{"compound": "potassium monouranate", "space_group": "No. 139", "system": "element: O", "method": "r2SCAN, with a core hole", "mean EB(O 1s) with the core hole included [eV]": 528.21, "site-to-site spread in O 1s binding energy (max − min) [eV]": 0.23}
{"compound": "K2Ag2SnSe4", "space_group": "No. 13", "method": "PBE", "theoretical electronic band gap [eV]": 0.82, "lab value": "K2Ag2SnSe4 (monoclinic): band gap = 1.8 eV (single crystal)"}
{"compound": "ZnBeS2", "space_group": "No. 122", "method": "r2SCAN", "crystal density [g/cm^3]": 3.42, "energy relative to competing phases [meV/atom]": 12, "crystal binding energy relative to isolated atoms [eV/atom]": 3.88}
{"compound": "dipotassium magnesium dicarbonate", "space_group": "No. 166", "method": "r2SCAN", "V/N [A^3/atom]": 12.0}
{"compound": "ZnIBr3", "space_group": "No. 70", "method": "r2SCAN+rVV10", "frequency of the lowest-lying optic mode at the zone centre [cm^-1]": 4, "maximum phonon frequency ω_max at Γ (with NAC) [cm^-1]": 238}
{"compound": "defect chalcopyrite cadmium gallium telluride", "method": "PBEsol", "crystal density [g/cm^3]": 5.763, "average distance from each atom to its closest neighbor [Å]": 2.659, "lattice parameter a [Å]": 6.103, "c [Å]": 11.79, "Ga–neighbour distance averaged over the 4 closest atoms [Å]": 2.638, "lab value": "density = 5.77 g/cm³ (defect chalcopyrite), a = 6.093, c = 11.81 Å (defect chalcopyrite, 298 K)"}
{"compound": "GaBPSb", "space_group": "No. 156", "method": "AM05", "V/N [A^3/atom]": 19.0}
{"compound": "Cd(OH)Cl·H2O", "space_group": "No. 8", "method": "r2SCAN+rVV10", "crystal density [g/cm^3]": 3.64, "crystal binding energy relative to isolated atoms [eV/atom]": 3.37}